First-principles data

Crystal & Space group & Method & Remark & Energy relative to the ordered Imm2 structure [meV per atom] \\
\hline
Nb$_2$W$_2$CN$_2$ & No. 1 & HSE06 & doubtful: it includes the strain energy of another functional's geometry & -19.94 \\